Crystal; Symmetry; System; Method; Gap of the paramagnet by DMFT [eV]; Paramagnet's largest lasting local moment along one axis by DMFT [μB]; Largest instantaneous local moment along one axis by DMFT [μB]
vanadium tungsten oxide (V2WO6); P4_2/mnm; double counting: following, bands: pbesol, kelvin: 600; PBEsol+DMFT at 600 K, paramagnetic; 0.7; 1.93; 2.16